Calculated properties

crystal	symmetry	functional	result
Ag₃ReI₂Br₆	C2/m	r2SCAN+rVV10	μ0M 0.068 T; spin polarisation at the Fermi level 97 %
ScZr₃CN₃	Pm3̄m	r²SCAN	formation energy from the elements -1.82 eV/atom